Ca2NiFeO6 in No. 148 by r2SCAN+U, harmonic → ratio of the lowest phonon gap's upper edge to its lower (1 if there is no gap) by r2SCAN+U 1.07, zero-point energy by r2SCAN+U 57.4 meV per atom, vibrational entropy at 298 K by r2SCAN+U 208 J/(mol K)
Ta2NbN3 in No. 187 by PET-OMAD-S (machine-learned potential) → lowest optical phonon at the zone centre (negative if imaginary) 116.5 cm⁻¹, mean linear thermal expansion coefficient at 300 K 5.376 10⁻⁶/K, thermal expansion coefficient across the c axis at 300 K 5.799 10⁻⁶/K, thermal expansion coefficient along the c axis at 300 K 4.530 10⁻⁶/K, mean Grüneisen parameter at 300 K 1.671, heat capacity at constant pressure at 300 K 115.20 J/(mol K)
Ga3Si5P2 in No. 25 by PBEsol, quasi-harmonic to first order, at constant pressure, with the electrons' part, if any → heat capacity at constant pressure at 300 K by PBEsol 214 J/(mol K)
NaCl-type SnSe by DFT (PBEsol) → mean linear thermal expansion coefficient at 300 K 20.64 10⁻⁶/K, mean Grüneisen parameter at 300 K 2.357, heat capacity at constant pressure at 300 K 51.14 J/(mol K), entropy at 298.15 K 94.06 J/(mol K); vs experiment: SnSe (Pnma): heat capacity 50.6 J/(mol K) (298.15 K), standard entropy 86.2 J/(mol K) (298 K)
Ga3P2Sb in No. 156 by DFT (PBEsol) → entropy at 298.15 K 185.64 J/(mol K)
TaSi2C3 in No. 119 by DFT (PBEsol) → lowest optical phonon at the zone centre (negative if imaginary) 145.4 cm⁻¹, heat capacity at constant pressure at 300 K 99.06 J/(mol K), entropy at 298.15 K 94.92 J/(mol K)
TaTiC2 in R-3m by PET-OMAD-S (machine-learned potential) → entropy at 298.15 K 67.28 J/(mol K)
Sc4Sn3 in No. 220 by PBEsol, harmonic, at constant volume → harmonic heat capacity at 298 K by PBEsol 165.9 J/(mol K)